DFT results

With r2SCAN, we obtain for Gd2MgIrO6 (space group P21/c) a largest local moment of 6.86 μ_B, a spontaneous magnetization of 1.30 T and a magnetic energy difference ΔE = E_other − EFM (lowest-energy other order) of -5 meV per magnetic atom.

With r2SCAN+rVV10, we obtain for FeInIrS5 (space group P-1, No. 2) a largest local moment of 3.33 μ_B and a spontaneous magnetization of 0.00 T.